Simulation summary

At the DFT-r2SCAN level, GdOs2CP (Cmcm) shows a F_vib(50 K) of 49 meV per atom, a F_vib(100 K) of 46 meV per atom, a F_vib(200 K) of 30 meV per atom, a F_vib(298 K) of 5 meV per atom, a F_vib(600 K) of -112 meV per atom and a F_vib(1000 K) of -323 meV per atom.

At the DFT-r2SCAN level, T2-phase Ta5GeB2 shows a F_vib(50 K) of 48 meV per atom, a F_vib(100 K) of 46 meV per atom, a F_vib(200 K) of 32 meV per atom, a F_vib(298 K) of 10 meV per atom, a F_vib(600 K) of -98 meV per atom and a F_vib(1000 K) of -299 meV per atom.

At the DFT-r2SCAN level, Cu3Si (tricopper silicide) (#59) shows a F_vib(50 K) of 34 meV per atom, a F_vib(100 K) of 31 meV per atom, a F_vib(200 K) of 15 meV per atom, a F_vib(298 K) of -12 meV per atom, a F_vib(600 K) of -137 meV per atom and a F_vib(1000 K) of -362 meV per atom.

At the DFT-r2SCAN level, BiAg2O3 (#34) shows a F_vib(50 K) of 41 meV per atom, a F_vib(100 K) of 35 meV per atom, a F_vib(200 K) of 15 meV per atom, a F_vib(298 K) of -15 meV per atom, a F_vib(600 K) of -147 meV per atom and a F_vib(1000 K) of -380 meV per atom.

At the r²SCAN+rVV10 level, MgSO4·5H2O (P-1) shows a F_vib(50 K) of 194 meV per atom, a F_vib(100 K) of 193 meV per atom, a F_vib(200 K) of 187 meV per atom, a F_vib(298 K) of 176 meV per atom, a F_vib(600 K) of 119 meV per atom and a F_vib(1000 K) of 1 meV per atom.

According to r²SCAN+U, Cr2MnNiO6 (#146) has a F_vib(50 K) of 77 meV per atom, a F_vib(100 K) of 77 meV per atom, a F_vib(200 K) of 72 meV per atom, a F_vib(298 K) of 61 meV per atom, a F_vib(600 K) of -7 meV per atom and a F_vib(1000 K) of -152 meV per atom.

At the r²SCAN+rVV10 level, Rb2AgPS4 (P-1) shows a F_vib(50 K) of 35 meV per atom, a F_vib(100 K) of 29 meV per atom, a F_vib(200 K) of 5 meV per atom, a F_vib(298 K) of -28 meV per atom, a F_vib(600 K) of -172 meV per atom and a F_vib(1000 K) of -421 meV per atom.

According to DFT-r2SCAN, LiB6C (Amm2) has a F_vib(50 K) of 130 meV per atom, a F_vib(100 K) of 130 meV per atom, a F_vib(200 K) of 129 meV per atom, a F_vib(298 K) of 124 meV per atom, a F_vib(600 K) of 88 meV per atom and a F_vib(1000 K) of -7 meV per atom.

At the DFT-r2SCAN level, ZnGa2O4 (zinc gallium oxide) (#74) shows a F_vib(50 K) of 68 meV per atom, a F_vib(100 K) of 67 meV per atom, a F_vib(200 K) of 59 meV per atom, a F_vib(298 K) of 44 meV per atom, a F_vib(600 K) of -37 meV per atom and a F_vib(1000 K) of -200 meV per atom.

According to DFT-r2SCAN, SrIr2Ge2 (I4/mmm) has a F_vib(50 K) of 29 meV per atom, a F_vib(100 K) of 24 meV per atom, a F_vib(200 K) of 4 meV per atom, a F_vib(298 K) of -27 meV per atom, a F_vib(600 K) of -166 meV per atom and a F_vib(1000 K) of -410 meV per atom.

According to r²SCAN+rVV10, SnAuAgBaSe4 (#5) has a F_vib(50 K) of 19 meV per atom, a F_vib(100 K) of 11 meV per atom, a F_vib(200 K) of -20 meV per atom, a F_vib(298 K) of -62 meV per atom, a F_vib(600 K) of -235 meV per atom and a F_vib(1000 K) of -525 meV per atom.

At the r²SCAN+rVV10 level, monoclinic germanium monoarsenide (#12) shows a F_vib(50 K) of 33 meV per atom, a F_vib(100 K) of 29 meV per atom, a F_vib(200 K) of 10 meV per atom, a F_vib(298 K) of -20 meV per atom, a F_vib(600 K) of -153 meV per atom and a F_vib(1000 K) of -388 meV per atom.

According to r²SCAN+rVV10, Na2MnGe2Se6 (I4/mcm) has a F_vib(50 K) of 26 meV per atom, a F_vib(100 K) of 20 meV per atom, a F_vib(200 K) of -5 meV per atom, a F_vib(298 K) of -40 meV per atom, a F_vib(600 K) of -193 meV per atom and a F_vib(1000 K) of -454 meV per atom.

At the DFT-r2SCAN level, Zn2Ba2AsPO (#8) shows a F_vib(50 K) of 29 meV per atom, a F_vib(100 K) of 24 meV per atom, a F_vib(200 K) of 3 meV per atom, a F_vib(298 K) of -29 meV per atom, a F_vib(600 K) of -171 meV per atom and a F_vib(1000 K) of -418 meV per atom.

At the r²SCAN+U level, MnMgP2O7 (#5) shows a F_vib(50 K) of 92 meV per atom, a F_vib(100 K) of 91 meV per atom, a F_vib(200 K) of 84 meV per atom, a F_vib(298 K) of 70 meV per atom and a F_vib(1000 K) of -149 meV per atom.

According to r²SCAN+rVV10, AuCsS (#63) has a F_vib(50 K) of 21 meV per atom, a F_vib(100 K) of 11 meV per atom, a F_vib(200 K) of -21 meV per atom, a F_vib(298 K) of -65 meV per atom, a F_vib(600 K) of -243 meV per atom and a F_vib(1000 K) of -538 meV per atom.

According to r²SCAN+rVV10, GaInS3 (#36) has a F_vib(50 K) of 39 meV per atom, a F_vib(100 K) of 35 meV per atom, a F_vib(200 K) of 19 meV per atom, a F_vib(298 K) of -7 meV per atom, a F_vib(600 K) of -129 meV per atom and a F_vib(1000 K) of -349 meV per atom.